Calculated properties

formula & symmetry & method & result \\
\hline
RhMgSc3 & C2/m, no. 12 & r2SCAN & net spin moment 0.18 μB/atom \\
CsTe2O6 & Fd-3m, no. 227 & r2SCAN & bulk elastic modulus 120 GPa \\